Calculated properties

crystal	space group	method	result
Ni2 Pt1 Ti1	#123	SOGGA	unit cell volume 49.56 Å³; number of formula units Z 1
Hf2 Ni2 Os3 Ti3	#63	r²SCAN	unit cell volume (Z = 4) 618.0 Å³
Ir1 Li3 Mg2 O6	#12	r²SCAN	unit cell volume (24 atoms) 220.1 Å³
Fe3 O10 V2	#2	r2SCAN+U	unit cell volume 181.2 Å³; number of atoms in the cell 15; volume per atom 12.08 Å³